DFT results

[r²SCAN] AgAu2InSb2 (space group P-4m2), V(Au)^{0} center, supercell size: 24 atoms: mean outward shift of the defect site's first shell of neighbours = -0.236 Å, largest shift of a host atom = 0.537 Å
[r²SCAN] ZnBiO3 (space group P-1), V(Zn)^{0} center (site 3 of 4), supercell size: 40 atoms: mean outward shift of the defect site's first shell of neighbours = 0.168 Å, largest shift of a host atom = 0.280 Å
[r²SCAN] MgBeCd2Te4 (space group Cm), V(Te)^{0} center (site 1 of 4), supercell size: 48 atoms (remark: doubtful: the result may have an error that comes from the set-up or the analysis): mean outward shift of the defect site's first shell of neighbours = 0.656 Å
[r²SCAN] Zr6NO (space group R-3), V(Zr)^{0} center, supercell size: 32 atoms: mean outward shift of the defect site's first shell of neighbours = 0.063 Å, largest shift of a host atom = 0.093 Å
[r²SCAN] BaMg2AgIn (space group I4mm), neutral In vacancy, 45-atom cell: mean outward shift of the defect site's first shell of neighbours = 0.058 Å, largest shift of a host atom = 0.297 Å
[r²SCAN] In2Al5Sb7 (space group I-4m2), V(In)^{0} center, supercell size: 28 atoms: mean outward shift of the defect site's first shell of neighbours = -0.234 Å, largest shift of a host atom = 0.237 Å
[r²SCAN] NbPd6Cu (space group P4/mmm), neutral Pd vacancy (next to 4 Nb and 8 Pd), 32-atom cell: mean outward shift of the defect site's first shell of neighbours = -0.057 Å, largest shift of a host atom = 0.072 Å
[r²SCAN] ZrTi2VN4 (space group F222), v(Zr)^{0} center, supercell size: 32 atoms: mean outward shift of the defect site's first shell of neighbours = 0.011 Å, largest shift of a host atom = 0.203 Å
[r²SCAN] InGaBAs3 (space group P1), V(In)^{0} center (site 2 of 2), supercell size: 24 atoms: mean outward shift of the defect site's first shell of neighbours = -0.310 Å, largest shift of a host atom = 0.540 Å
[HSE] CaAl2S2Se2 (space group Cccm), neutral S-on-Se antisite, 56-atom cell: mean outward shift of the defect site's first shell of neighbours = -0.046 Å, largest shift of a host atom = 0.062 Å
[r²SCAN] MgCu6Al (space group P-6m2), Al(Cu)^{0} center (site 1 of 2), supercell size: 24 atoms: mean outward shift of the defect site's first shell of neighbours = 0.021 Å, largest shift of a host atom = 0.091 Å
[r²SCAN] Ti4NbAl11 (space group P4mm), V(Ti)^{0} center (site 4 of 4), supercell size: 64 atoms: mean outward shift of the defect site's first shell of neighbours = -0.037 Å, largest shift of a host atom = 0.070 Å